Within r2SCAN, Ni3RuPt in P-1 is found to have an abs(m_spin) on Ni (SOC) of 0.75 Bohr magnetons, an abs(m_spin) on Ru (SOC) of 0.87 Bohr magnetons, an abs(m_spin) on Pt (SOC) of 0.25 Bohr magnetons and a net spin magnetisation including spin-orbit coupling of 3.22 μB per formula unit.